Crystal	Space group	Case	Method	Remark	Result
NaGeNbO5	P21/c	-	r2SCAN	-	elastic tensor component C<sub>44</sub> 41.8 GPa; elastic tensor component C<sub>55</sub> 59.0 GPa; elastic tensor component C<sub>66</sub> 47.2 GPa; elastic tensor component C<sub>15</sub> 15.2 GPa; elastic tensor component C<sub>25</sub> 8.6 GPa; elastic tensor component C<sub>35</sub> 6.1 GPa
La<sub>3</sub>AlC<sub>3</sub>	P2<sub>1</sub>/c, no. 14	-	r2SCAN	-	calculated minimum direct band gap 0.77 eV
TaW<sub>5</sub>Ti<sub>2</sub>	I4/mmm, no. 139	-	EAM (force field)	-	lowest optical phonon frequency at Γ (imaginary shown as negative) 100.7 cm⁻¹
Zr<sub>2</sub>CuGa<sub>3</sub>	P6<sub>3</sub>/mmc, no. 194	-	r2SCAN	-	Bader volume averaged over Zr sites 16.2 Å3; Bader volume averaged over Cu sites 15.0 Å3; Bader volume averaged over Ga sites 17.1 Å3
Zr<sub>5</sub>Te	C2/m, no. 12	-	r2SCAN	-	compression modulus 96 GPa
C<sub>6</sub>H<sub>6</sub>N<sub>2</sub>O<sub>3</sub>	P-1, no. 2	-	r²SCAN+rVV10	-	energy separation between the two highest valence bands 0.17 eV
CaSi7N10	Pc	-	r2SCAN	-	energy above hull (E<sub>hull</sub>) 54 meV atom⁻¹; cohesive energy E<sub>c</sub> 5.87 eV per atom; crystal density 2.94 g cm⁻³
Rh<sub>6</sub>IrPd	C2/m, no. 12	-	r2SCAN	-	resistivity–mean free path product along the worst axis 5.93 ×10⁻¹⁶ Ω m²
RaGa<sub>2</sub>O<sub>4</sub> (0001) surface	P6<sub>3</sub>, no. 173	-	r2SCAN	-	γ<sub>surf</sub> 0.95 J m-2
CoNi2	-	(0001) film, about 12 Å thick ({111} on the underlying cubic axes), with Fe for the outermost Ni	MVS	-	vacuum work function 5.00 eV
BaGd<sub>2</sub>PdO<sub>5</sub>	P4/mbm, no. 127	-	r2SCAN	-	in-plane (ab) hole effective mass 3.6 m_e; c-axis hole effective mass 2.6 m_e
Sr<sub>8</sub>Rh<sub>3</sub>TaO<sub>16</sub>	I-4, no. 82	-	r2SCAN	-	compression modulus 138 GPa
Ba2Au2In	Cmmm	-	r2SCAN	-	400–700 nm absorption cross section per volume of a sphere in water in the small-particle limit 25 μm²/μm³; 700–1350 nm absorption cross section per volume of a sphere in water in the small-particle limit 10 μm²/μm³
NiRh<sub>3</sub>Zr<sub>8</sub>	P422, no. 89	-	PBEsol	-	ΔH<sub>f</sub> -0.51 eV per atom
BaPd<sub>4</sub>Si<sub>4</sub>	I4/m, no. 87	-	r2SCAN	-	electron occupation of the 5p subshell per barium atom 6.0; occupied Ba 5p band center relative to the Fermi level -14.25 eV; electron occupation of the 4d subshell per palladium atom 9.3; occupied Pd 4d band center relative to the Fermi level -4.52 eV; electron occupation of the 3p subshell per silicon atom 2.9; occupied Si 3p band center relative to the Fermi level -4.40 eV
Mg6InBi5	P-1	-	r²SCAN+rVV10	-	distance between the nearest magnesium and bismuth atoms 2.95 angstrom; distance between the nearest magnesium and indium atoms 3.00 angstrom
CdMoTe2	Cm	-	r²SCAN+rVV10	-	ΔH<sub>f</sub> -0.33 eV per atom
TiNb<sub>2</sub>WCo<sub>2</sub>	I4mm, no. 107	-	WC	-	density of states N(E) averaged over approximately E<sub>F</sub> ± 0.4 eV 1.113 states/eV per atom
BaRhIn	C2/m, no. 12	-	r2SCAN	-	electron occupation of the 5p subshell per indium atom 2.3; occupied In 5p band center relative to the Fermi level -1.86 eV
CaB<sub>2</sub>C<sub>2</sub>	I4/mcm, no. 140	Ca-site vacancy (VCa)	HSE06	-	transition level ε(0/−1) measured from the VBM 0.02 eV; transition level ε(0/−1) measured down from the CBM 0.97 eV; transition level ε(−1/−2) measured from the VBM 0.08 eV; transition level ε(−1/−2) measured down from the CBM 0.91 eV
TlMnCrS<sub>3</sub>	P2<sub>1</sub>/m, no. 11	-	r²SCAN shifted to the HSE06 gap	-	refractive index extrapolated to infinite wavelength 2.85; optical dielectric constant 8.10; refractive index at 589 nm 3.49; Δn (long-wavelength limit) 0.138; Δn at 589 nm 0.181; energy at which direct absorption first reaches 1 per micrometre 1.91 eV
Ba2EuAlO5	P21	-	r2SCAN	-	calculated minimum direct band gap 0.30 eV
Li2AuGa	F-43m	-	r2SCAN	-	N(E<sub>F</sub>) with SOC 0.28 per eV per atom
melt-quenched amorphous B<sub>37</sub>N<sub>32</sub>H<sub>31</sub> (at.%, mass density 2.405 g cm⁻³)	-	-	r²SCAN+rVV10	a learned potential made the glass; the glass is under strong stress	hydrostatic pressure 12.5 GPa